We ran HSE on AuKTe3 (C2/c) and found that its calculated band gap E_g is 1.13 eV.